Calculated properties

Task: estimate the r²SCAN result for a dilute Sc solute in BaAg2Sn2 in I4/mmm (remark: it replaces Ag).
Answer: solution energy referenced to the solute chemical potential at saturation 0.62 eV and volume change 8.9 Å³ per solute atom

Task: estimate the r2SCAN+rVV10 result for monolayer arsenene on PtTe.
Answer: unrelaxed W$_{sep}$ 0.331 J m⁻², interlayer distance 3.285 Å, work function Φ of the contact 4.763 eV and vacuum level shift on adding the 2D layer -0.075 eV